Computed values

| compound | symmetry | functional | remark | result |
|---|---|---|---|---|
| NaCaCoF$_6$ (sodium calcium cobalt fluoride) | C2/c | PBE+U | - | unit cell volume (Z = 4) 500.0 Å³ |
| trisilver arsenate (Ag$_3$AsO$_4$) | P$\bar{4}$3n | r2SCAN | - | unit cell volume 232.0 Å³; number of formula units Z 2 |
| m-lanthanum orthoniobate | - | r2SCAN | - | unit cell volume 335.8 Å³; number of atoms in the cell 24 |
| SnPd$_3$Te$_6$ (tin palladium telluride) | R3m | PBEsol | - | unit cell volume (hexagonal axes, Z = 3) 728.8 Å³; volume per atom 24.29 Å³ |
| Ba2 F1 Ge1 O4 Rb1 | I4/mcm | r2SCAN | - | unit cell volume 636.5 Å³; number of formula units Z 4; volume per atom 17.68 Å³ |
| LiSrN (lithium strontium nitride) | P4$_2$/mmc | PBE | - | unit cell volume 109.7 Å³; number of formula units Z 2 |
| Ge3 Se2 Sn3 Te4 | C2/m | HSE06 | - | unit cell volume 679.8 Å³; number of atoms in the cell 24 |
| In3N | Cmc21 | r2SCAN | - | unit cell volume (Z = 4) 348.6 Å³; volume per atom 21.79 Å³ |
| BaPt$_2$As (barium platinum arsenide) | I$\bar{4}$2d | HSE06 | doubtful | unit cell volume 444.8 Å³; number of formula units Z 4 |
| Cd2 Mg1 S2 Se1 | P3m1 | PBE | - | unit cell volume 157.3 Å³; number of formula units Z 1 |
| B3 silver monobromide | - | PBEsol | - | unit cell volume 231.1 Å³; number of atoms in the cell 8 |
| TaMoN$_2$ (tantalum molybdenum nitride) | P3m1 | r2SCAN | - | unit cell volume (Z = 4) 166.4 Å³ |